Computed values

At the r²SCAN+U level, Co1 O4 Pt3 (No. 15) shows a volume of the conventional unit cell (32 atoms) of 376.6 Å³ and a volume per atom of 11.77 Å³.
At the r2SCAN level, B3 Be1 Cr1 Ti1 (No. 55) shows a volume of the conventional unit cell (24 atoms) of 203.5 Å³.
According to HSE06, cubic CaSiO₃ perovskite has a volume of the conventional unit cell (Z = 1) of 45.40 Å³.
At the PBEsol level, Ag1 Cu3 Mo2 Ti2 (No. 99) shows a volume of the conventional unit cell of 114.4 Å³ and a number of atoms in the cell of 8.
At the HSEsol level, ZrNbPd12Sb2 (I4/mmm) shows a volume of the conventional unit cell of 492.1 Å³ and a number of formula units Z of 2.
According to r2SCAN, Hf1 Os4 Zr1 (No. 164) has a volume of the conventional unit cell of 199.4 Å³ and a number of formula units Z of 2.
At the PBE+U level, Mn1 O5 Zr2 (No. 63) shows a volume of the conventional unit cell of 457.6 Å³ and a number of formula units Z of 4.
According to PBE+D3, Sb2GaAl2As5 (Cm) has a volume of the conventional unit cell of 524.7 Å³, a number of formula units Z of 2 and a volume per atom of 26.24 Å³.
According to PBEsol, gamma-Si₃N₄ (No. 227) has a volume of the conventional unit cell (Z = 8) of 469.7 Å³ and a volume per atom of 8.387 Å³.
According to HSE06, Ba4Bi3SbO10 (P1) has a volume of the conventional unit cell of 340.6 Å³ and a number of formula units Z of 1.
According to r2SCAN, Nb2In (I4/mmm) has a volume of the conventional unit cell of 116.2 Å³, a number of atoms in the cell of 6 and a volume per atom of 19.36 Å³.
At the PBEsol level, K2 O4 W1 (No. 12) shows a volume of the conventional unit cell of 508.2 Å³, a number of formula units Z of 4 and a volume per atom of 18.15 Å³.
At the AM05 level, fluorite-type LaH₂ shows a volume of the conventional unit cell of 176.3 Å³ and a number of atoms in the cell of 12.
According to PBE, Co1 Si1 V1 (No. 62) has a volume of the conventional unit cell (Z = 4) of 144.4 Å³.
According to r²SCAN+rVV10, Al4 Sb2 Se1 Sn1 (No. 121) has a volume of the conventional unit cell of 446.6 Å³, a number of formula units Z of 2 and a volume per atom of 27.91 Å³.
At the PET-OMat-S (machine-learned potential) level, Ga6PNAs3Sb (Pm) shows a volume of the conventional unit cell (Z = 1) of 261.5 Å³ and a volume per atom of 21.79 Å³.
At the PET-OMat-S (machine-learned potential) level, Al2 Co1 Nb1 (No. 123) shows a volume of the conventional unit cell of 58.37 Å³ and a number of atoms in the cell of 4.
According to r2SCAN, Fe4Pd4B (I4/mmm) has a volume of the conventional unit cell (Z = 2) of 238.7 Å³.
At the r2SCAN level, LiZn3 (Cmcm) shows a volume of the conventional unit cell of 223.0 Å³ and a number of atoms in the cell of 16.
At the PBEsol level, Ir3 Ni1 Zr2 (No. 166) shows a volume of the conventional unit cell (hexagonal axes, 18 atoms) of 283.2 Å³.
At the r2SCAN level, Ag1 Ca2 Si1 (No. 11) shows a volume of the conventional unit cell (Z = 2) of 204.6 Å³ and a volume per atom of 25.58 Å³.
At the HSE06 level, tetragonal perovskite TiSnO₃ shows a volume of the conventional unit cell of 67.45 Å³, a number of atoms in the cell of 5 and a volume per atom of 13.49 Å³.
At the PET-OMAD-S (machine-learned potential) level, Hf1 K2 Nb1 O6 (No. 225) shows a volume of the conventional unit cell (Z = 4) of 534.6 Å³ and a volume per atom of 13.36 Å³.
At the PBEsol level, beta-tin Ge (I41/amd) shows a volume of the conventional unit cell of 73.35 Å³, a number of atoms in the cell of 4 and a volume per atom of 18.34 Å³.
At the revPBE level, 1T-VCl₂ (remark: it relaxed far from the starting structure) shows a volume of the conventional unit cell (3 atoms) of 90.81 Å³.
According to r2SCAN, CdTiO3 (Pna21) has a volume of the conventional unit cell of 220.8 Å³ and a number of atoms in the cell of 20.
At the PBEsol level, VGe2 (I4/mmm) shows a volume of the conventional unit cell (Z = 2) of 86.06 Å³.
According to HSE06, Sr2LaP2H (P-3m1) has a volume of the conventional unit cell (6 atoms) of 161.6 Å³.
According to vdW-DF3-opt2, delta-Sb₂Te has a volume of the conventional unit cell (9 atoms) of 286.7 Å³.
According to r2SCAN, B2 Ir2 Sr1 (No. 70) has a volume of the conventional unit cell (Z = 8) of 611.6 Å³ and a volume per atom of 15.29 Å³.
According to r²SCAN+rVV10, Er1 Hg2 Pb1 (No. 123) has a volume of the conventional unit cell of 95.80 Å³ and a number of formula units Z of 1.
At the HSE06 level, Nb1 O2 (No. 14) shows a volume of the conventional unit cell (Z = 4) of 139.1 Å³ and a volume per atom of 11.59 Å³.